DFT results

Calculations on the neutral nitrogen vacancy in B9 C3 N8 [R-3m, #166] (N-rich limit) with DFT-r2SCAN yield an E_form of 6.4 eV.
With r²SCAN with HSE06 band edges, we obtain for a substitutional barium impurity at the rubidium site in rubidium dihydrogen phosphite [P2_1/c, #14] (site multiplicity 4, Wyckoff letter e, coordinates 0.05 0.02 0.23) a transition level ε(+/0) measured from the VBM of 5.27 eV and a donor ionization energy (+/0) of 2.83 eV.
With r²SCAN+rVV10, we obtain for Al2 Ba2 Ca1 P4 [C2/m, #12] (T/K = 600) a lattice thermal conductivity along the a axis of 1.6 W/(m K), a b-axis lattice thermal conductivity of 2.7 W/(m K) and a κL,c of 1.3 W/(m K).
With r²SCAN+rVV10, we obtain for C9H10NO9Tb [P-1, #2] an atomic volume of 10 Å3/atom.
With DFT-r2SCAN, we obtain for LaScSi [I4/mmm] an energy cost of the most favourable interchange of two atoms of different species of 1.65 eV.
With DFT-r2SCAN, we obtain for Ni1 Sc1 Sn3 [Cmmm, #65] an unsigned quadrupole coupling constant (QCC) of Ni of 8.03 MHz and a highest-frequency Ni NQR line of 4.30 MHz.
With r²SCAN + SOC, we obtain for holes in the valence band of Lu2 O6 Sr3 [I4/mmm, #139] a Seebeck coefficient (1e+18 cm⁻³ doping, 300 K) of 678 μV/K, a Seebeck coefficient (1e+19 cm⁻³ doping, 300 K) of 480 μV/K, a Seebeck coefficient (1e+20 cm⁻³ doping, 300 K) of 283 μV/K and a Seebeck coefficient (1e+21 cm⁻³ doping, 300 K) of 105 μV/K.
With r²SCAN+rVV10, we obtain for Cu1 Mo1 Nb2 [P4/mmm, #123] an atomic volume of 16 Å3/atom.